| Compound | Space group | Theory | Remark | Result |
|---|---|---|---|---|
| monoclinic In₂GaSb₃ | Pm, no. 6 | PET-OMat-S (machine-learned potential) | - | volume of the unit cell 411.8 Å³; number of formula units Z 2 |
| triclinic Bi₈Ge₇TcTe₂₀ | P1, no. 1 | r2SCAN+rVV10 | - | unit cell volume (36 atoms) 1117 Å³ |
| rhombohedral TiHf₂S₃Se₃ | R3, no. 146 | rev-vdW-DF2 | - | cell volume (hexagonal axes, 27 atoms) 603.4 Å³; volume per atom 22.35 Å³ |
| Fe3S | I-4 | DFT (PBEsol) | - | cell volume (32 atoms) 340.5 Å³ |
| orthorhombic Zn₇S₃Te₄ | Imm2, no. 44 | DFT (r2SCAN) | - | cell volume V (28 atoms) 683.7 Å³; volume per atom 24.42 Å³ |
| monoclinic CuScSnS₃ | P2₁/m, no. 11 | DFT (r2SCAN) | - | unit cell volume 242.6 Å³; number of atoms in the cell 12 |
| ZrSnS3Se | P3m1 | SevenNet-l3i5+D3(BJ) (machine-learned potential) | - | cell volume 138.1 Å³; number of formula units Z 1 |
| tetragonal RbCo₂Se₂ | I4/mmm, no. 139 | DFT (r2SCAN) | doubtful: it relaxed to a cell whose proportions differ from the given one's by over 8% | cell volume V 219.2 Å³; number of formula units Z 2; volume per atom 21.92 Å³ |
| orthorhombic Li₂Co₂Rh₂Ga₅ | Cmcm, no. 63 | DFT (r2SCAN) | - | unit cell volume 574.2 Å³; number of formula units Z 4; volume per atom 13.05 Å³ |
| delafossite CuAlO2 | R-3m | DFT (r2SCAN) | - | volume of the unit cell (hexagonal axes, Z = 3) 118.8 Å³ |
| MnCoRuSn | Pmmm | DFT (PBEsol) | - | cell volume V (4 atoms) 55.53 Å³; volume per atom 13.88 Å³ |
| AlB2-type terbium diboride | - | DFT (PBE) | - | cell volume V (Z = 1) 36.90 Å³; volume per atom 12.30 Å³ |
| Fe8S4TeSe3 | I4mm | rev-vdW-DF2 | - | cell volume (32 atoms) 559.3 Å³; volume per atom 17.48 Å³ |
| monoclinic CuInCl₄ | P2/m, no. 10 | PBE+D3(BJ) | - | unit cell volume (6 atoms) 137.7 Å³ |
| orthorhombic Y₆GaAl₅ | Cmmm, no. 65 | DFT (r2SCAN) | - | cell volume V 557.8 Å³; number of formula units Z 2 |
| Mg2Sn2S3Se | R-3m | PET-OMAD-S (machine-learned potential) | - | unit cell volume (hexagonal axes) 506.3 Å³; number of atoms in the cell 24; volume per atom 21.09 Å³ |
| cubic ordered ZnSe₀.₃₇₅S₀.₆₂₅ | I4̄3m, no. 217 | r2SCAN+rVV10 | - | unit cell volume (64 atoms) 1309 Å³ |
| LaLuAl2O6 | Imm2 | DFT (PBE) | - | volume of the unit cell 213.6 Å³; number of atoms in the cell 20; volume per atom 10.68 Å³ |
| orthorhombic Ca₄IrAl₃Si₂ | Amm2, no. 38 | DFT (r2SCAN) | - | unit-cell volume 467.0 Å³; number of formula units Z 2 |
| orthorhombic In₂GaAs₃ | Imm2, no. 44 | DFT (PBE) | - | unit cell volume (Z = 2) 334.1 Å³ |
| cubic titanium trialuminide | - | DFT (r2SCAN) | - | unit cell volume (4 atoms) 61.89 Å³ |
| SrNb2Ir2 | I4/mmm | DFT (r2SCAN) | - | unit cell volume (10 atoms) 212.9 Å³ |
| monoclinic MgPbSn₂Te₄ | P2/m, no. 10 | DFT (PBEsol) | - | unit cell volume 244.2 Å³; number of atoms in the cell 8 |
| Li4Zn4PN3 | P-43m | DFT (LDA) | - | cell volume 126.5 Å³; number of formula units Z 1 |